DFT results

| Compound | Theory | Remark | Result | experiment |
|---|---|---|---|---|
| 1L MoSi2N4 supported on Co (0001) | r2SCAN+rVV10 with HSE06 band edges | this method failed a lab check: a barrier's change between two contacts, against spectra | electron Schottky barrier 0.381 eV; hole Schottky barrier 1.996 eV | - |
| film of Ti3AlC2 (0001) on Nb2O5 (100) | r2SCAN+rVV10 with HSE06 band edges | this method failed a lab check: a barrier's change between two metals on one substrate | electron Schottky barrier 0.35 eV; hole Schottky barrier 3.76 eV | - |
| Fm-3m TiN(100) on Fm-3m NaF(100), fit 2 | r2SCAN+rVV10 with HSE06 band edges | this method failed a lab check: a barrier's change between two metals on one substrate | electron Schottky barrier 2.47 eV; hole Schottky barrier 6.37 eV | - |
| film of ZrGe (001) on MoO3 (100) | r2SCAN+rVV10 with HSE06 band edges | this method failed a lab check: a barrier's change between two metals on one substrate | electron Schottky barrier 0.27 eV; hole Schottky barrier 2.94 eV | - |
| GdSi/GaP (001) stack | r2SCAN with HSE06 band edges | this method failed a lab check: a barrier's change between two contacts on one III–V crystal; this method failed a lab check: a barrier's change between two nitrides or other such compounds on Si or Ge; 4f levels left out | electron Schottky barrier 0.833 eV; hole Schottky barrier 1.40 eV | - |
| film of LaGa2 (0001) on SiO2 (100) (P4_32_12) | r2SCAN+rVV10 with HSE06 band edges | this method failed a lab check: a barrier's change between two metals on one substrate | electron Schottky barrier 2.36 eV; hole Schottky barrier 5.23 eV | - |
| film of Ti2O (0001) on hexagonal CdSe (0001)A | r2SCAN+rVV10 with HSE06 band edges | this method failed a lab check: a barrier's change between two metals on one substrate | electron Schottky barrier -0.42 eV; hole Schottky barrier 1.87 eV | - |
| monolayer α-In2Se3 (tetrahedral In down) on Mo(100) | r2SCAN+rVV10 with HSE06 band edges | the sheet didn't stay whole; this method failed a lab check: a barrier's change between two contacts, against spectra | electron Schottky barrier 0.429 eV; hole Schottky barrier 1.11 eV | - |
| 1L MoSSe (S side down) supported on Ga (010) | r2SCAN+rVV10 with HSE06 band edges | this method failed a lab check: a barrier's change between two contacts, against spectra | electron Schottky barrier 0.416 eV; hole Schottky barrier 1.53 eV | - |
| 1L WSi2N4 supported on 1T-TaS2 | r2SCAN+rVV10 with HSE06 band edges | this method failed a lab check: a barrier's change between two contacts, against spectra | electron Schottky barrier 2.168 eV; hole Schottky barrier 0.526 eV | - |
| film of LaGa2 (0001) on BaF2 (111) | r2SCAN+rVV10 with HSE06 band edges | this method failed a lab check: a barrier's change between two metals on one substrate | electron Schottky barrier 1.02 eV; hole Schottky barrier 7.81 eV | - |
| P4/mmm FePd(101) on P42/mnm GeO2(101) | r2SCAN+rVV10 with HSE06 band edges | this method failed a lab check: a barrier's change between two metals on one substrate | electron Schottky barrier 0.990 eV; hole Schottky barrier 2.76 eV | - |
| 1L MoTe2/a-B2O3 interface | r2SCAN with hybrid band edges | a learned potential made the glass; this method failed its lab check | conduction band offset (insulator relative to the semiconductor) 3.037 eV; valence band offset (barrier for holes) 5.974 eV | - |
| Y/AlGaN2 (10-10) stack | r2SCAN with HSE06 band edges | this method failed its lab check | electron Schottky barrier 1.16 eV; hole Schottky barrier 3.02 eV | - |
| film of ScNi2 (100) on AlN (10-10) | r2SCAN+rVV10 with HSE06 band edges | this method failed a lab check: a barrier's change between two metals on one substrate | electron Schottky barrier 2.62 eV; hole Schottky barrier 3.03 eV | - |
| P6222 NbGe2(0001) on Fddd RuGa2(010) | r2SCAN+rVV10 with HSE06 band edges | this method failed a lab check: a barrier's change between two metals on one substrate | electron Schottky barrier 0.747 eV; hole Schottky barrier -0.157 eV | - |
| Fm-3m HfN(100) on R-3m CuAlO2(01-12) | r2SCAN+rVV10 with HSE06 band edges | this method failed a lab check: a barrier's change between two metals on one substrate | electron Schottky barrier 0.89 eV; hole Schottky barrier 2.61 eV | - |
| film of Fe (100) on Sr3P4 (110) | r2SCAN+rVV10 with HSE06 band edges | this method failed a lab check: a barrier's change between two metals on one substrate | electron Schottky barrier 0.731 eV; hole Schottky barrier 0.770 eV | - |
| Fd-3m Bi2Ir2O7(110) on P-4m2 InGaAs2(100) [zincblende (110)] | r2SCAN+rVV10 with HSE06 band edges | this method failed a lab check: a barrier's change between two metals on one substrate | electron Schottky barrier 0.206 eV; hole Schottky barrier 0.353 eV | - |
| film of Bi4Se3 (0001) on AlGa3N4 (010) [wurtzite (11-20)] | r2SCAN+rVV10 with HSE06 band edges | this method failed a lab check: a barrier's change between two metals on one substrate | electron Schottky barrier 1.91 eV; hole Schottky barrier 1.82 eV | - |
| Ni (001) deposited on baddeleyite-structured ZrO2 (111) | r2SCAN+rVV10 with HSE06 band edges | - | electron Schottky barrier 1.65 eV | Ni on ZrO2: Schottky barrier for electrons = 3.2 eV (ALD film on (100) Si, internal photoemission) |
| film of Cu (100) on BeO (10-10) | r2SCAN+rVV10 with HSE06 band edges | this method failed a lab check: a barrier's change between two metals on one substrate | electron Schottky barrier 5.02 eV; hole Schottky barrier 4.57 eV | - |
| film of Al (110) on AlGaN2 (100) [wurtzite (11-20)], lattice match 3 | r2SCAN+rVV10 with HSE06 band edges | this method failed a lab check: a barrier's change between two metals on one substrate | electron Schottky barrier 1.74 eV; hole Schottky barrier 2.65 eV | - |
| film of NiAl (110) on BaBiO3 (10-1) | r2SCAN+rVV10 with HSE06 band edges | this method failed a lab check: a barrier's change between two metals on one substrate | electron Schottky barrier -0.39 eV; hole Schottky barrier 0.98 eV | - |
| TiAl on ZnTe(001) | r2SCAN with HSE06 band edges | this method failed a lab check: a barrier's change between two contacts on one III–V crystal; this method failed a lab check: a barrier's change between two nitrides or other such compounds on Si or Ge | electron Schottky barrier 1.30 eV; hole Schottky barrier 0.657 eV | - |
| V on α-Ga2O3(0001) | r2SCAN with HSE06 band edges | this method failed its lab check | electron Schottky barrier -0.08 eV; hole Schottky barrier 4.71 eV | - |
| Nb6C5/InGaP2 (110) stack | r2SCAN with HSE06 band edges | this method failed its lab check | electron Schottky barrier 0.76 eV; hole Schottky barrier 0.97 eV | - |
| film of Au (111) on CaO2H2 (0001) | r2SCAN+rVV10 with HSE06 band edges | this method failed a lab check: a barrier's change between two metals on one substrate | electron Schottky barrier 4.57 eV; hole Schottky barrier 1.57 eV | - |
| film of Ta4N5 (100) on Ag2GeS3 (100) | r2SCAN+rVV10 with HSE06 band edges | this method failed a lab check: a barrier's change between two metals on one substrate | electron Schottky barrier 0.10 eV; hole Schottky barrier 1.52 eV | - |
| GaN/a-Sc0.7Al0.3O0.91N0.39 interface | r2SCAN with hybrid band edges | a learned potential made the glass; this method failed a lab check: barrier for electrons | conduction band offset (insulator relative to the semiconductor) 1.271 eV | - |
| LaSi/3C-SiC (110) stack | r2SCAN with HSE06 band edges | this method failed its lab check | electron Schottky barrier 0.79 eV; hole Schottky barrier 1.43 eV | - |
| CoSn2/6H-SiC (0001) stack | r2SCAN with HSE06 band edges | this method failed its lab check | electron Schottky barrier 1.31 eV; hole Schottky barrier 1.60 eV | - |